Within LDA, Sn3Ge3Se2S2Te2 (space group Cm) (remark: doubtful: it includes the strain energy of another functional's geometry) is found to have an energy of mixing ΔE_mix (reference states: Sn3Ge3Se4Te2 and Sn3Ge3S4Te2, both in space group Cm) of -3.906 meV atom⁻¹.